Simulation summary

Rb2CaMgSb2 in I4mm by r2SCAN -> volume of the unit cell 1808 Å³, number of formula units Z 8
TiTaGe2Si2 in F222, #22 by PBEsol -> volume of the unit cell 356.4 Å³, number of atoms in the cell 24
Cu2GeO3 in Cc by r2SCAN -> volume of the unit cell (Z = 4) 298.3 Å³, volume per atom 12.43 Å³
Sr5Ga3 in I4/mcm, #140 by r2SCAN -> volume of the unit cell (32 atoms) 1133 Å³
Ag2ZnAlTe4 in C2, #5 by MACE-MPA-0 (machine-learned potential) -> volume of the unit cell 508.2 Å³, number of atoms in the cell 16, volume per atom 31.76 Å³
CdZn2S3 in I-4m2, #119 by Stillinger-Weber (force field) -> volume of the unit cell (12 atoms) 256.2 Å³
BeZn2P2 in P42/nmc, #137 by r2SCAN -> volume of the unit cell 668.4 Å³, number of formula units Z 8
HfWC2 in R-3m, #166 by SevenNet-l3i5 (machine-learned potential) -> volume of the unit cell (hexagonal axes, Z = 3) 136.7 Å³
Al2TeSe in R3m, #160 by optB86b-vdW -> volume of the unit cell (hexagonal axes) 336.9 Å³, number of formula units Z 3, volume per atom 28.07 Å³
YAl2N3 in P3m1 by LAK -> volume of the unit cell 77.85 Å³, number of atoms in the cell 6
Cs3InO3 in C2/m, #12 by r2SCAN -> volume of the unit cell (28 atoms) 709.2 Å³, volume per atom 25.33 Å³
Li2RhIn in F-43m, #216 by PET-OMAD-S (machine-learned potential) -> volume of the unit cell (16 atoms) 241.3 Å³
xenon dichloride in I4/mmm, #139 by HSE06+D3 -> volume of the unit cell 305.8 Å³, number of atoms in the cell 6, volume per atom 50.97 Å³
ScBN2 in Pmc21 by MACE-MPA-0 (machine-learned potential) -> volume of the unit cell (8 atoms) 78.82 Å³
D019 yttrium trialuminide by PET-MAD-S 1.6 (machine-learned potential) -> volume of the unit cell 156.6 Å³, number of formula units Z 2, volume per atom 19.57 Å³
L12 ScPt3 in Pm-3m, #221 by revTPSS -> volume of the unit cell 61.84 Å³, number of formula units Z 1
beta-FeB in Pnma by r2SCAN0 -> volume of the unit cell 71.36 Å³, number of formula units Z 4
CdZnO2 in R3m, #160 by PBEsol -> volume of the unit cell (hexagonal axes) 167.0 Å³, number of formula units Z 3, volume per atom 13.92 Å³
silicon-I by PBE -> volume of the unit cell (8 atoms) 163.5 Å³, volume per atom 20.44 Å³
Nb5S4 in I4/m, #87 by r2SCAN -> volume of the unit cell (18 atoms) 311.2 Å³, volume per atom 17.29 Å³
Ti2MoAu in P4/mmm, #123 by vdW-DF-cx -> volume of the unit cell (4 atoms) 64.03 Å³
Sr2Ga2Bi in Cmmm, #65 by HSE06 -> volume of the unit cell (Z = 2) 296.5 Å³
InAl2GaO6 in R3, #146 by PBE -> volume of the unit cell (hexagonal axes) 300.3 Å³, number of atoms in the cell 30
Pd3Cu in I4/mmm by MACE-MPA-0 (machine-learned potential) -> volume of the unit cell (Z = 2) 117.7 Å³